With DFT-LDA, we obtain for tetragonal Zn<sub>2</sub>Li<sub>2</sub>AsP (P-4m2) an enthalpy of mixing ΔH<sub>mix</sub> from the F-43m end members LiZnP and LiZnAs of 4.432 meV/atom.